Calculated properties

r²SCAN run on UPt2 (I4/mmm) finished: magnetic moment = 0.00 μB per formula unit
r²SCAN run on Fe3Ta4O13 (Cm) (remark: another spin order may be lower) finished: net magnetisation = 4.0 μB per formula unit
r²SCAN run on V3In2Sn5 (Pmc2_1) finished: magnetic moment = 0.00 μB/formula unit
GGA-PBE run on IrCo (R-3m) finished: total magnetic moment per formula unit = 0.00 μB
HSE06 run on BaMgMo2O8 (C2/c) finished: magnetic moment = 0.00 μB per formula unit
r²SCAN run on Sc5PdGe2 (Cmcm) finished: total magnetic moment per formula unit = 0.00 μB
r²SCAN run on BaCoNiSb2 (I-4m2) (remark: another spin order may be lower) finished: total magnetic moment = 1.85 μB/formula unit
r²SCAN+rVV10 run on CsHgSbTe3 (P21/m) finished: total spin moment = 0.00 μB/formula unit
r²SCAN run on Zr3TaO (Pm-3m) finished: net magnetic moment = 0.00 μB per formula unit
HSE06 run on Na2LuBiO4 (I-4m2) finished: magnetic moment per formula unit = 0.00 μB
r²SCAN run on Mg2ZnO3 (Immm) finished: net magnetic moment = 0.00 μB per formula unit
r²SCAN run on AgAsO3 (C2/c) finished: total spin moment = 0.00 μB per formula unit
r²SCAN+rVV10 run on Bi2ZrO5 (R-3m) finished: total spin moment = 0.00 μB per formula unit
r²SCAN run on InAlSi2O6 (I41/a) finished: total magnetic moment = 0.00 μB/formula unit
HSE06 run on CuBO2 (I-42d) finished: magnetic moment = 0.00 μB per formula unit
r²SCAN run on ZrNbSi (Pnma) finished: net magnetisation = 0.00 μB per formula unit